DFT results

When NiPd2Sn2Co3 (P-4m2, tetragonal) is calculated with DFT-r2SCAN, the unit cell volume (8 atoms) is 115.3 Å³. When Cd2AgCu3Si2S4Te4 (C2, monoclinic) is calculated with DFT-HSE06, the volume of the unit cell is 781.3 Å³, the number of formula units Z is 2 and the volume per atom is 24.41 Å³. We ran DFT-PBE on Zr4Ca4S11O (P1, triclinic) and found that its cell volume V (Z = 1) is 436.7 Å³. We ran PET-OMat-S (machine-learned potential) on Mg2ZnAl (P63/mmc) and found that its volume of the unit cell is 154.6 Å³ and its number of formula units Z is 2. When Cd2GeSiN4 (I-4) is calculated with DFT-r2SCAN, the volume of the conventional unit cell is 198.1 Å³ and the number of formula units Z is 2. When Sc2C3N6 (R-3c) is calculated with DFT (LDA), the volume of the unit cell (hexagonal axes, 66 atoms) is 857.2 Å³. We ran r2SCAN+rVV10 on PbScRa (I4/mmm, tetragonal) and found that its unit cell volume (12 atoms) is 437.8 Å³. We ran DFT-r2SCAN on kotoite-type Cd3B2O6 and found that its cell volume V is 259.4 Å³ and its number of atoms in the cell is 22. We ran r2SCAN+rVV10 on Mn5As2Te2 (P-3m1, trigonal) and found that its volume of the unit cell is 207.5 Å³, its number of formula units Z is 1 and its volume per atom is 23.05 Å³. We ran MS0 on BiFeTi3Sc3Sb (P-6, hexagonal) (remark: doubtful) and found that its conventional cell volume is 183.4 Å³ and its number of atoms in the cell is 9. We ran SCAN+rVV10 on ZrS2 (C2/m, monoclinic) and found that its unit-cell volume is 409.2 Å³ and its number of formula units Z is 6. We ran r2SCAN+U on TiFeLaSrO6 (F-43m, cubic) and found that its cell volume V is 482.4 Å³ and its number of formula units Z is 4. When zinc-blende AlAs is calculated with GFN1-xTB (tight binding), the volume of the conventional unit cell (Z = 4) is 173.7 Å³. When CrHf4N4 (I4/m, tetragonal) is calculated with DFT-PBEsol, the unit cell volume (Z = 2) is 211.9 Å³. We ran DFT-PBEsol on CsRbKP (F-43m) and found that its volume of the conventional unit cell is 547.6 Å³ and its number of atoms in the cell is 16. When TiZrZnMgN4 (P2/m, monoclinic) is calculated with DFT-PBEsol, the volume of the conventional unit cell is 83.66 Å³, the number of atoms in the cell is 8 and the volume per atom is 10.46 Å³.